DFT results

compound & symmetry & functional & electronic dielectric constant used for the polaron calculation & ε_static (polaron model input) & average energy of the polar LO modes [meV] \\
\hline
Na2WO4 & Fd-3m & DFT-r2SCAN & 2.73 & 5.6 & 53 \\